Calculated properties

Compound, Symmetry, Method, Result
Zn3CdTe2Se2, Fmm2, r2SCAN meta-GGA, unit cell volume 865.7 Å³; number of formula units Z 4
Ir3NiSi4, "R3, #146", MACE-MPA-0 (machine-learned potential), unit-cell volume (hexagonal axes) 308.5 Å³; number of formula units Z 3
Pt3Pd2Cu, "P-3m1, #164", r2SCAN+SOC, cell volume V 87.54 Å³; number of atoms in the cell 6; volume per atom 14.59 Å³
K3P, "P6/mmm, #191", r2SCAN meta-GGA, unit cell volume 188.2 Å³; number of formula units Z 1
D024 ZrPd3, P63/mmc, r2SCAN meta-GGA, volume of the conventional unit cell (16 atoms) 256.0 Å³; volume per atom 16.00 Å³
VAs2, P6222, MACE-MPA-0 (machine-learned potential), unit-cell volume (9 atoms) 135.8 Å³; volume per atom 15.09 Å³
Sc4HfN5, "Immm, #71", DFT-LDA, unit cell volume 217.6 Å³; number of atoms in the cell 20
rocksalt VN, "Fm-3m, #225", DFT-LDA, cell volume 66.00 Å³; number of formula units Z 4
NiAuSn, "Pnma, #62", r2SCAN meta-GGA, unit cell volume (12 atoms) 211.0 Å³
ZrGe3O8, Cm, SevenNet-l3i5 (machine-learned potential), conventional cell volume (24 atoms) 294.5 Å³
Sr2IrVO6, "Fm-3m, #225", r2SCAN meta-GGA, volume of the conventional unit cell 469.2 Å³; number of formula units Z 4
ScAl5N6, "P31m, #157", r2SCAN-L, conventional cell volume (Z = 1) 131.4 Å³